Computed values

SrRhCuIn (space group R3m) by DFT-r2SCAN -> real part ε1 of the complex permittivity for 633 nm light -4.2, imaginary part of the relative permittivity at 633 nm 9.8
CaMgGa6 (space group Pmm2) by DFT-r2SCAN -> real part ε1 of the complex permittivity for 633 nm light -9.8, imaginary part of the relative permittivity at 633 nm 30
hexagonal HfPdIn (space group P-62c, No. 190) by DFT-r2SCAN -> real part ε1 of the complex permittivity for 633 nm light 7.3, imaginary part of the relative permittivity at 633 nm 24
tetragonal Y2RhZn (space group P4/mmm, No. 123) by DFT-r2SCAN -> real part ε1 of the complex permittivity for 633 nm light -3.1, imaginary part of the relative permittivity at 633 nm 12